{"formula": "O12Tm6U", "sg": "R-3, #148", "case": "Nb_U center", "xc": "r²SCAN with HSE06 band edges", "emission FWHM at 300 K for electron capture in charge state 0 [eV]": 0.66}
{"formula": "B2Ca2O7Si", "sg": "P-421m, #113", "case": "Li_Ca center", "xc": "r²SCAN with HSE06 band edges", "remark": "further charges may be stable", "emission FWHM at 300 K for electron capture in charge state 0 [eV]": 0.87}
{"formula": "Lu2O6W", "sg": "P212121, #19", "case": "V_Lu center, crystallographic site 4a located at 0.01, 0.1, 0.47", "xc": "r²SCAN with HSE06 band edges", "remark": "further charges may be stable", "emission FWHM at 300 K for electron capture in charge state -2 [eV]": 0.70}
{"formula": "OS2Y2", "sg": "P21/c, #14", "case": "N_S center, crystallographic site 4e, x/a = 0.42, y/b = 0.22, z/c = 0.47", "xc": "r²SCAN with HSE06 band edges", "emission FWHM at 300 K for electron capture in charge state 0 [eV]": 0.57}
{"formula": "Mo2O9Zn3", "sg": "P21/m, #11", "case": "Cr_Zn center, crystallographic site 2a located at 0, 0, 0", "xc": "r²SCAN with HSE06 band edges", "remark": "further charges may be stable", "emission FWHM at 300 K for hole capture in charge state 0 [eV]": 0.51}
{"formula": "CdCsHoTe3", "sg": "Cmcm, #63", "case": "V_Te center, frac. coords [0, 0.38, 0.54], Wyckoff symbol 8f", "xc": "r²SCAN+rVV10 with HSE06 band edges", "remark": "further charges may be stable", "emission FWHM at 300 K for electron capture in charge state +1 [eV]": 0.43}
{"formula": "O4Sn3", "sg": "P21/c, #14", "case": "N_O center, crystallographic site 4e, x/a = 0.1, y/b = 0.2, z/c = 0.72", "xc": "hybrid DFT (HSE06)", "remark": "further charges may be stable", "emission FWHM at 300 K for electron capture in charge state 0 [eV]": 0.55}
{"formula": "Al3As5Ba3", "sg": "R-3c, #167", "case": "Co_Al center, crystallographic site 18e, x/a = 0.27, y/b = 0, z/c = 0.25", "xc": "r²SCAN+rVV10 with HSE06 band edges", "emission FWHM at 300 K for hole capture in charge state -2 [eV]": 0.31}
{"formula": "zinc-blende GaP", "sg": "F-43m, #216", "case": "P_i center", "xc": "hybrid DFT (HSE06)", "remark": "further charges may be stable", "emission FWHM at 300 K for hole capture in charge state -1 [eV]": 0.30}
{"formula": "reidite (ZrSiO4)", "sg": "I41/a", "case": "Cl on O's site", "xc": "r²SCAN with HSE06 band edges", "remark": "further charges may be stable", "emission FWHM at 300 K for hole capture in charge state 0 [eV]": 0.61}
{"formula": "HgCdO2", "sg": "R-3m", "case": "N on O's site", "xc": "r²SCAN with HSE06 band edges", "emission FWHM at 300 K for hole capture in charge state -1 [eV]": 0.33}
{"formula": "BaFGaO4Sr2", "sg": "I4/mcm, #140", "case": "V_O center", "xc": "r²SCAN with HSE06 band edges", "remark": "further charges may be stable", "emission FWHM at 300 K for electron capture in charge state +1 [eV]": 0.65}
{"formula": "MgO6PtSr3", "sg": "R-3c, #167", "case": "V_Sr center", "xc": "r²SCAN with HSE06 band edges", "remark": "further charges may be stable", "emission FWHM at 300 K for electron capture in charge state -1 [eV]": 0.55}
{"formula": "As2Ba3O8", "sg": "R-3m, #166", "case": "N_O center, Wyckoff site 18h, x = 0.16, y = 0.84, z = 0.57", "xc": "r²SCAN with HSE06 band edges", "emission FWHM at 300 K for electron capture in charge state 0 [eV]": 0.65}
{"formula": "Al3As4In", "sg": "P-43m, #215", "case": "V_Al center", "xc": "r²SCAN with HSE06 band edges", "emission FWHM at 300 K for electron capture in charge state -1 [eV]": 0.24}
{"formula": "wurtzite SZn", "case": "Zn_i center", "xc": "r²SCAN with HSE06 band edges", "remark": "further charges may be stable", "emission FWHM at 300 K for hole capture in charge state +1 [eV]": 0.42}
{"formula": "Sr(NO3)2", "sg": "Pa-3", "case": "interstitial Cu", "xc": "r²SCAN with HSE06 band edges", "remark": "further charges may be stable", "emission FWHM at 300 K for hole capture in charge state 0 [eV]": 0.67}
{"formula": "RbYS2", "sg": "R-3m", "case": "P on S's site", "xc": "r²SCAN+rVV10 with HSE06 band edges", "emission FWHM at 300 K for electron capture in charge state 0 [eV]": 0.42}
{"formula": "CaAlTaO5", "sg": "C2/c", "case": "Mn on Ta's site", "xc": "r²SCAN with HSE06 band edges", "emission FWHM at 300 K for hole capture in charge state -2 [eV]": 0.77}
{"formula": "4H-CSi", "case": "Si_C center, crystallographic site 2a located at 0, 0, 0.19", "xc": "DD-RSH-CAM", "remark": "further charges may be stable", "emission FWHM at 300 K for electron capture in charge state +1 [eV]": 0.43}
{"formula": "orthorhombic-I HfO2", "sg": "Pbca", "case": "Ni on Hf's site", "xc": "r²SCAN with HSE06 band edges", "remark": "further charges may be stable", "emission FWHM at 300 K for electron capture in charge state -1 [eV]": 0.58}
{"formula": "HfO4Zr", "sg": "Cmmm, #65", "case": "F_O center, 4g (0.3, 0, 0)", "xc": "r²SCAN with HSE06 band edges", "remark": "further charges may be stable", "emission FWHM at 300 K for hole capture in charge state 0 [eV]": 0.66}
{"formula": "Li4P2S6", "sg": "P-3m1", "case": "Se on S's site, site 6i at 0.23 0.77 0.24", "xc": "r²SCAN with HSE06 band edges", "remark": "further charges may be stable", "emission FWHM at 300 K for electron capture in charge state +1 [eV]": 0.44}
{"formula": "Cu2KNbSe4", "sg": "Ama2, #40", "case": "Fe_Nb center", "xc": "r²SCAN+rVV10 with HSE06 band edges", "emission FWHM at 300 K for electron capture in charge state 0 [eV]": 0.26}
{"formula": "spinel In2MgS4", "case": "Co_Mg center", "xc": "r²SCAN with HSE06 band edges", "emission FWHM at 300 K for electron capture in charge state +1 [eV]": 0.34}
{"formula": "CaO2Sr", "sg": "I41/amd, #141", "case": "Co_Ca center", "xc": "r²SCAN with HSE06 band edges", "emission FWHM at 300 K for electron capture in charge state +1 [eV]": 0.72}
{"formula": "Rb2NaHoF6", "sg": "I4/m", "case": "Rb vacancy", "xc": "r²SCAN with HSE06 band edges", "remark": "further charges may be stable", "emission FWHM at 300 K for electron capture in charge state 0 [eV]": 1.03}
{"formula": "alpha-quartz O2Si", "sg": "P3221, #154", "case": "Al_Si center", "xc": "r²SCAN with HSE06 band edges", "remark": "further charges may be stable", "emission FWHM at 300 K for electron capture in charge state 0 [eV]": 0.87}
{"formula": "ThCl4", "sg": "I41/amd", "case": "Nb on Th's site", "xc": "r²SCAN+rVV10 with HSE06 band edges", "remark": "further charges may be stable", "emission FWHM at 300 K for hole capture in charge state -1 [eV]": 0.46}
{"formula": "Bi2Te2O5(TeO3)2", "sg": "P21/c", "case": "N on O's site, site 4e at 0.37 0.52 0.04", "xc": "r²SCAN with HSE06 band edges", "emission FWHM at 300 K for electron capture in charge state 0 [eV]": 0.63}
{"formula": "Al2MgN4Si", "sg": "I-42m, #121", "case": "V_Mg center", "xc": "r²SCAN with HSE06 band edges", "remark": "further charges may be stable", "emission FWHM at 300 K for electron capture in charge state -1 [eV]": 0.61}
{"formula": "SrCu2O2", "sg": "I41/amd", "case": "N on O's site", "xc": "r²SCAN with HSE06 band edges", "remark": "further charges may be stable", "emission FWHM at 300 K for electron capture in charge state 0 [eV]": 0.38}